With Boltzmann equation in r2SCAN+U, we obtain for WO<sub>2</sub>F in C2/c, #15 (remark: without scattering by spins) a κ<sub>L</sub>,max/κ<sub>L</sub>,min (r2SCAN+U, 300 K) of 1.27, a smallest principal value of the r2SCAN+U lattice thermal conductivity tensor at 300 K of 10.12 W m⁻¹ K⁻¹ and a r2SCAN+U BTE lattice thermal conductivity κ<sub>lat</sub> at 300 K, averaged over x, y and z of 11.86 W m⁻¹ K⁻¹.